Computed values

Task: estimate the r²SCAN result for Li3Gd(BO3)2 (P21/c).
Answer: single-crystal elastic constant C46 -0.3 GPa

Task: estimate the r²SCAN result for YAu2ZnAl2 (P-3m1).
Answer: single-crystal elastic constant C11 191 GPa, single-crystal elastic constant C12 106 GPa, single-crystal elastic constant C13 64.0 GPa, single-crystal elastic constant C33 120 GPa, single-crystal elastic constant C44 19.4 GPa and single-crystal elastic constant C14 -11.0 GPa

Q: What does r²SCAN give for Mn2CoPd (P4/mmm)?
A: The single-crystal elastic constant C11 is 238 GPa, the single-crystal elastic constant C12 is 120 GPa, the single-crystal elastic constant C13 is 119 GPa, the single-crystal elastic constant C33 is 220 GPa, the single-crystal elastic constant C44 is 107 GPa and the single-crystal elastic constant C66 is 110 GPa.

Q: What does r²SCAN give for Nb2V3Si4 (P21/c)?
A: The single-crystal elastic constant C44 is 104 GPa, the single-crystal elastic constant C55 is 102 GPa, the single-crystal elastic constant C66 is 137 GPa, the single-crystal elastic constant C15 is 0.8 GPa, the single-crystal elastic constant C25 is -13.1 GPa and the single-crystal elastic constant C35 is -0.7 GPa.

Q: What does r²SCAN give for Hf3NbO (Pm-3m)?
A: The single-crystal elastic constant C11 is 233 GPa, the single-crystal elastic constant C12 is 127 GPa and the single-crystal elastic constant C44 is 106 GPa.

Task: estimate the r²SCAN result for Ca2NiPdSn4 (Amm2).
Answer: single-crystal elastic constant C11 103 GPa, single-crystal elastic constant C12 71.5 GPa, single-crystal elastic constant C13 35.6 GPa, single-crystal elastic constant C22 125 GPa, single-crystal elastic constant C23 40.4 GPa and single-crystal elastic constant C33 84.3 GPa

Task: estimate the r²SCAN result for Ti6Ir5Zn (C2/m).
Answer: single-crystal elastic constant C11 342 GPa, single-crystal elastic constant C12 139 GPa, single-crystal elastic constant C13 161 GPa, single-crystal elastic constant C22 358 GPa, single-crystal elastic constant C23 159 GPa and single-crystal elastic constant C33 345 GPa

Task: estimate the r²SCAN result for La4Pd5Au2 (P2/m).
Answer: single-crystal elastic constant C46 1.8 GPa

Q: What does r2SCAN+U give for Sr3Cr2HfO9 (C2)?
A: The single-crystal elastic constant C44 is 116 GPa, the single-crystal elastic constant C55 is 111 GPa, the single-crystal elastic constant C66 is 111 GPa, the single-crystal elastic constant C15 is 6.6 GPa, the single-crystal elastic constant C25 is -0.4 GPa and the single-crystal elastic constant C35 is 2.1 GPa.

Q: What does r2SCAN+U give for Mn3Fe2Sb(PO4)6 (P1)?
A: The single-crystal elastic constant C45 is 0.0 GPa, the single-crystal elastic constant C46 is 15.9 GPa and the single-crystal elastic constant C56 is 0.9 GPa.

Task: estimate the r²SCAN result for Nb3Al2N (P4132).
Answer: single-crystal elastic constant C11 354 GPa, single-crystal elastic constant C12 134 GPa and single-crystal elastic constant C44 131 GPa

Task: estimate the r²SCAN result for CsBeF3 (Pnma).
Answer: single-crystal elastic constant C11 46.7 GPa, single-crystal elastic constant C12 26.7 GPa, single-crystal elastic constant C13 8.3 GPa, single-crystal elastic constant C22 42.3 GPa, single-crystal elastic constant C23 8.7 GPa and single-crystal elastic constant C33 23.5 GPa

Q: What does r²SCAN give for ScIrPtGa (Pmmm)?
A: The single-crystal elastic constant C11 is 280 GPa, the single-crystal elastic constant C12 is 144 GPa, the single-crystal elastic constant C13 is 144 GPa, the single-crystal elastic constant C22 is 265 GPa, the single-crystal elastic constant C23 is 164 GPa and the single-crystal elastic constant C33 is 268 GPa.

Task: estimate the r²SCAN result for Bi2Mg4O9 (P-3c1).
Answer: single-crystal elastic constant C11 255 GPa, single-crystal elastic constant C12 103 GPa, single-crystal elastic constant C13 78.2 GPa, single-crystal elastic constant C33 240 GPa, single-crystal elastic constant C44 73.6 GPa and single-crystal elastic constant C14 8.2 GPa

Task: estimate the r²SCAN result for CuU3O10 (P-1).
Answer: single-crystal elastic constant C44 53.5 GPa, single-crystal elastic constant C55 63.7 GPa, single-crystal elastic constant C66 64.4 GPa, single-crystal elastic constant C14 -15.4 GPa, single-crystal elastic constant C15 11.4 GPa and single-crystal elastic constant C16 -22.4 GPa

Q: What does r2SCAN+U give for olivine Co2SiO4?
A: The single-crystal elastic constant C11 is 196 GPa, the single-crystal elastic constant C12 is 102 GPa, the single-crystal elastic constant C13 is 101 GPa, the single-crystal elastic constant C22 is 239 GPa, the single-crystal elastic constant C23 is 105 GPa and the single-crystal elastic constant C33 is 302 GPa.